r2SCAN+rVV10 predicts that rubidium erbium zinc telluride (RbErZnTe₃) (space group Cmcm) has an elastic shear modulus of 14.3 GPa, an elastic modulus (E) of 35.9 GPa, a negative ratio of transverse to axial strain of 0.25, a density of 5.83 g/cc, a hydrostatic bulk modulus of 22.4 GPa and a universal elastic anisotropy index of 2.5.
r2SCAN predicts that magnesium iridium boride (MgIrB) (space group P6₂22) has an elastic shear modulus of 79.8 GPa, an elastic modulus (E) of 210 GPa, a negative ratio of transverse to axial strain of 0.32, a density of 9.97 g/cc, a hydrostatic bulk modulus of 192 GPa and a universal elastic anisotropy index of 0.68.
r2SCAN gives rhodium indium tin boride (Rh₆In₃Sn₂B₂) (space group P-62m) an elastic shear modulus of 72.2 GPa, an elastic modulus (E) of 188 GPa, a negative ratio of transverse to axial strain of 0.30, a density of 9.66 g/cc, a hydrostatic bulk modulus of 159 GPa and a universal elastic anisotropy index of 0.22.
r2SCAN gives Ca₃Pd₆In₂ intermetallic (space group Im-3m) an elastic shear modulus of 30.2 GPa, an elastic modulus (E) of 79.6 GPa, a negative ratio of transverse to axial strain of 0.32, a density of 7.11 g/cc, a hydrostatic bulk modulus of 73.5 GPa and a universal elastic anisotropy index of 1.7.
r2SCAN gives silver ruthenium oxide (Ag₂Ru₂O₇) (space group C2/m) an elastic shear modulus of 13.8 GPa, an elastic modulus (E) of 38.9 GPa, a negative ratio of transverse to axial strain of 0.41, a density of 5.21 g/cc, a hydrostatic bulk modulus of 57.1 GPa and a universal elastic anisotropy index of 5.7.
r2SCAN gives CaAg5F8 (space group I-4) an elastic shear modulus of 8.8 GPa, an elastic modulus (E) of 25.2 GPa, a negative ratio of transverse to axial strain of 0.43, a density of 6.42 g/cc, a hydrostatic bulk modulus of 56.7 GPa and a universal elastic anisotropy index of 26.
r2SCAN predicts that TbMn6Ge6 (space group P6/mmm) has an elastic shear modulus of 96 GPa and an elastic modulus (E) of 233 GPa.
r2SCAN+rVV10 predicts that barium oxide (Ba₁₀O₉) (space group P4/mmm) has an elastic shear modulus of 33 GPa and an elastic modulus (E) of 86 GPa.
r2SCAN predicts that MgRh₃ intermetallic (space group Imm2) has an elastic shear modulus of 93.2 GPa, an elastic modulus (E) of 242 GPa, a negative ratio of transverse to axial strain of 0.30, a density of 9.79 g/cc, a hydrostatic bulk modulus of 203 GPa and a universal elastic anisotropy index of 0.25.
r2SCAN gives Y₅Ge₂O₁₂ (space group C2/m) an elastic shear modulus of 75.2 GPa, an elastic modulus (E) of 196 GPa, a negative ratio of transverse to axial strain of 0.30, a density of 5.38 g/cc, a hydrostatic bulk modulus of 166 GPa and a universal elastic anisotropy index of 0.12.
r2SCAN predicts that YHf₂Ru₃ intermetallic (space group P4/mmm) has an elastic shear modulus of 86.2 GPa, an elastic modulus (E) of 222 GPa, a negative ratio of transverse to axial strain of 0.29, a density of 11.7 g/cc, a hydrostatic bulk modulus of 174 GPa and a universal elastic anisotropy index of 0.40.
r2SCAN gives Cu(BF4)F (space group C2/c) an elastic shear modulus of 12.1 GPa, an elastic modulus (E) of 31.0 GPa, a negative ratio of transverse to axial strain of 0.28, a density of 3.29 g/cc, a hydrostatic bulk modulus of 21.8 GPa and a universal elastic anisotropy index of 3.3.
r2SCAN predicts that HfZrIn₂ intermetallic (space group P4/mmm) has an elastic shear modulus of 57.2 GPa, an elastic modulus (E) of 145 GPa, a negative ratio of transverse to axial strain of 0.27, a density of 9.58 g/cc, a hydrostatic bulk modulus of 103 GPa and a universal elastic anisotropy index of 0.74.
r2SCAN gives rhombohedral potassium iodate an elastic shear modulus of 14.8 GPa, an elastic modulus (E) of 37.5 GPa, a negative ratio of transverse to axial strain of 0.26, a density of 3.98 g/cc, a hydrostatic bulk modulus of 25.1 GPa and a universal elastic anisotropy index of 0.99. In experiments on KIO3 (P1), the density is 3.89 g/cm³ (298 K).
r2SCAN predicts that strontium hafnium oxide (Sr₆HfO₈) (space group Fm-3m) has an elastic shear modulus of 59 GPa and an elastic modulus (E) of 147 GPa.
r2SCAN gives KAuN₄O₁₂ (space group P2₁/c) an elastic shear modulus of 4.7 GPa, an elastic modulus (E) of 12.4 GPa, a negative ratio of transverse to axial strain of 0.32, a density of 3.08 g/cc, a hydrostatic bulk modulus of 11.0 GPa and a universal elastic anisotropy index of 1.9. In experiments on KAuN4O12 (P21/c), the density is 2.97 g/cm³ (measured directly).